crystal & space group & functional & remark & result \\
\hline
tetragonal Ge2C & I-4m2 & vdW-DF-cx & - & cell volume V 186.7 Å³; number of atoms in the cell 12; volume per atom 15.56 Å³ \\
hexagonal rhenium ditelluride & P6_3/mmc & LDA & - & volume of the unit cell (Z = 2) 148.4 Å³ \\
Zr4CN3 & Pm-3m & SevenNet-0 (machine-learned potential) & - & unit-cell volume 100.2 Å³; number of atoms in the cell 8 \\
tetragonal ZrSnO4 & I-4m2 & rigid-ion Morse (force field) & doubtful: it relaxed to a cell whose proportions differ from the given one's by over 8% & unit cell volume 165.3 Å³; number of atoms in the cell 12; volume per atom 13.77 Å³ \\
TlPbCl2Br & Pmma & LDA & - & unit cell volume 330.3 Å³; number of atoms in the cell 10 \\
tetragonal BNO4 & I-4 & SevenNet-0+D3(BJ) (machine-learned potential) & - & cell volume 102.5 Å³; number of formula units Z 2 \\
monoclinic V5Pd & C2/m & PBEsol & - & cell volume V 158.0 Å³; number of formula units Z 2 \\
cubic CsRbTe & F-43m & r2SCAN & - & cell volume V (Z = 4) 677.9 Å³ \\